Computed values

Zr3ScO3N3 (R-3, rhombohedral)
functional: r²SCAN
magnetic moment: 0.00 μB per formula unit

Zr4BaS8 (R-3m, rhombohedral)
functional: r2SCAN+rVV10
magnetic moment: 0.00 μB/formula unit